{"formula": "CdI2-type ZrSe2", "xc": "r2SCAN+rVV10", "electron mass (in the ab plane) [m_e]": 0.43, "electron mass (along c) [m_e]": 1.4}
{"formula": "FrAuPo2", "sg": "P4/mbm", "xc": "r2SCAN+rVV10", "electron mass (in the ab plane) [m_e]": 1.8, "electron mass (along c) [m_e]": 0.21}
{"formula": "Sr2Y4Cu2Fe2O13", "sg": "C2/c", "xc": "r2SCAN+U", "electron mass (along c) [m_e]": 1.2, "electron mass (along b) [m_e]": 1.9}
{"formula": "Pb2Bi2S5", "sg": "P-3m1", "xc": "r2SCAN+rVV10", "electron mass (in the ab plane) [m_e]": 0.19}
{"formula": "C12H14N4S2", "sg": "P-1", "xc": "r2SCAN+rVV10", "electron mass (at 2° from a) [m_e]": 1.4, "electron mass (at 3° from the normal to the ab plane) [m_e]": 12}
{"formula": "LaCeF6", "sg": "Amm2", "xc": "r2SCAN+U", "electron mass (along b) [m_e]": 26}
{"formula": "KCuBr2F", "sg": "P21/m", "xc": "r2SCAN+rVV10", "electron mass (along b) [m_e]": 2.5, "electron mass (along [101]) [m_e]": 12, "electron mass (at 10° from [10−1]) [m_e]": 30}
{"formula": "CsSrNdBr6", "sg": "P-31c", "xc": "r2SCAN+rVV10", "electron mass (in the ab plane) [m_e]": 9.7, "electron mass (along c) [m_e]": 13}
{"formula": "AgPbAsO4", "sg": "P-1", "xc": "r2SCAN", "electron mass (at 28° from [111]) [m_e]": 0.56, "electron mass (at 15° from [01−1]) [m_e]": 0.73, "electron mass (at 13° from [1−1−1]) [m_e]": 1.6}
{"formula": "Y(SeO4)Cl", "sg": "C2/m", "xc": "r2SCAN", "electron mass (along b) [m_e]": 0.67, "electron mass (at 7° from c) [m_e]": 3.8, "electron mass (at 7° from the normal to the bc plane) [m_e]": 5.0}
{"formula": "RbSrPSe4", "sg": "P21/m", "xc": "r2SCAN+rVV10", "electron mass (along b) [m_e]": 0.50, "electron mass (along c) [m_e]": 0.83, "electron mass (normal to the bc plane) [m_e]": 1.2}
{"formula": "Mn(NH3)2Cl2", "sg": "C2/m", "xc": "r2SCAN+U+rVV10", "electron mass (at 8° from the normal to the ab plane) [m_e]": 0.40, "electron mass (along b) [m_e]": 0.43, "electron mass (at 8° from a) [m_e]": 0.44}